Compound & Space group & Case & Functional & Result \\
\hline
Al2Se5 & C2/m, monoclinic & -2% uniaxial strain along [010] & r2SCAN+D3(BJ) & lowest optical-branch frequency at the BZ center (negative for an imaginary mode) -33.20 cm^-1 \\
Nb2Te2S & P21/m & - & r²SCAN & bulk modulus B 65 GPa \\
Cu2CdHfSe2Te2 & Fmm2, orthorhombic & - & HSE & lowest optical-branch frequency at the BZ center (negative for an imaginary mode) 41.61 cm^-1 \\
CuMgAlTe3 & Cc, monoclinic & - & r2SCAN+rVV10 & magnetization M 0.00 μ_B/atom \\